{"compound": "GaNi₃", "space_group": "Pm3̄m", "method": "AM05", "total magnetic moment per formula unit [Bohr magnetons]": 0.76}
{"compound": "La₂Co₄Ge₃As", "space_group": "Amm2", "method": "HSE06 hybrid DFT", "remark": "another spin order may be lower", "total magnetic moment per formula unit [Bohr magnetons]": 7.03}